At the DFT-r2SCAN level, RbMgSbCl6 [P312] shows a cell volume V (9 atoms) of 286.1 Å³ and a volume per atom of 31.79 Å³.